Computed values

Q: What does r²SCAN give for ScCu4Al (F-43m)?
A: The net magnetic moment is 0.00 μB/formula unit.

Q: What does r²SCAN give for Ba3Mn2Sc2Si2O5 (I4/mmm) (remark: the magnetic order is undecided)?
A: The net magnetic moment is 6.53 μB/formula unit.

Task: estimate the r²SCAN result for InGeF7 (P21).
Answer: net magnetic moment 0.00 μB/formula unit

Task: estimate the r²SCAN result for Co3As (Cmcm).
Answer: net magnetic moment 4.7 μB/formula unit